Simulation summary

According to r2SCAN+U, NaPuWO4(SeO4) (space group I-4) has a site-resolved magnetic moment (Pu) of 4.47 μB.